Simulation summary

double perovskite InAgCs2F6 was studied in MACE-MPA-0 (machine-learned potential), where its unit cell volume (Z = 4) equals 794.0 Å³.
Within r2SCAN, Ni3V5Hf2 (Pmma) is found to have a unit cell volume (40 atoms) of 562.0 Å³.
Ga4CuPt3Sr2 (P-4m2) was studied in r2SCAN, where its unit cell volume (10 atoms) equals 196.0 Å³.
Within PET-MAD-S 1.6 (machine-learned potential), Mo3WN2 (Imm2) is found to have a unit cell volume of 145.7 Å³ and a number of formula units Z of 2.
Within r2SCAN+rVV10, Mg2MoSe3 (P1) is found to have a unit cell volume (72 atoms) of 1462 Å³.
Within HSE06+D3, brookite (titanium(IV) oxide) is found to have a unit cell volume of 249.8 Å³ and a number of atoms in the cell of 24.
Within r2SCAN+rVV10, IrO(NO3)2 (C2/c) is found to have a unit cell volume (40 atoms) of 455.6 Å³.
NbLaCa2O6 (C2/m) was studied in HSE06, where its unit cell volume (20 atoms) equals 284.5 Å³.